## germanium covered by amorphous Al$_{0.6}$Zr$_{0.4}$O$_{1.7}$
r²SCAN results
remark: a learned potential made the glass; this method failed its lab check
insulator density: 4.009 g/cm³
insulator's optical permittivity: 3.429

## HfFe in Pm-3m
r²SCAN results
bulk modulus: 157 GPa

## ZrTiAl in P6$_{3}$/mmc, hexagonal
r²SCAN results
mean Bader basin volume (Zr): 17.9 Å³
mean Bader basin volume (Ti): 14.5 Å³
mean Bader basin volume (Al): 23.2 Å³

## Nb$_{6}$CuAsP in P$\bar{6}$, hexagonal, +2.4% biaxial (0001) strain at constant perpendicular cell length
PET-MAD-S 1.6 (machine-learned potential) results
energy relative to the unstrained cell: 23.36 meV/atom
mean in-plane stress, positive in tension: 8.745 GPa

## C$_{2}$CdN$_{2}$Se$_{2}$ in P2$_{1}$/c, monoclinic
r²SCAN+D3(BJ) results
mean distance from the Cd site to its 4 nearest neighbours: 2.517 Å

## CaMg$_{2}$Pd$_{2}$Sn$_{2}$ in R$\bar{3}$m, rhombohedral
r²SCAN results
interband ε2 (3 eV): 8.5
interband ε2 (5 eV): 5.9

## Na3U4O12 in R-3
r²SCAN+U results
field gradient Vzz (Na): 1.93 ×10²¹ V/m²
field gradient's asymmetry (Na): 0.13
quadrupole coupling size (Na): 4.84 MHz
highest NQR line (Na): 2.43 MHz

## Ca$_{3}$PI$_{3}$ in I4$_{1}$32, cubic
r²SCAN+rVV10 results
elastic constant (C11): 59.6 GPa
elastic constant (C12): 11.6 GPa
elastic constant (C44): 16.8 GPa